Calculated properties

crystal & space group & method & phonon entropy at 50 K [J/(mol K)] & phonon entropy at 100 K [J/(mol K)] & phonon entropy at 200 K [J/(mol K)] & phonon entropy at 298 K [J/(mol K)] & phonon entropy at 600 K [J/(mol K)] & phonon entropy at 1000 K [J/(mol K)] & experiment \\
\hline
In2Ti2O7 & C2/m & DFT-r2SCAN & 14 & 55 & 143 & 219 & 382 & 515 & - \\
zinc(II) sulfide (ZnS) & #186 & DFT-r2SCAN & 6.0 & 18.6 & 41.6 & 58.8 & 91.8 & 116.8 & ZnS (cubic, F-43m): standard entropy 57.7 J/(mol K) (298 K) \\